Simulation summary

According to SevenNet-0 (machine-learned potential), CrAlF6 (chromium aluminum fluoride) in Fm-3m, cubic has a conventional cell volume of 430.1 Å³, a number of atoms in the cell of 32 and a volume per atom of 13.44 Å³.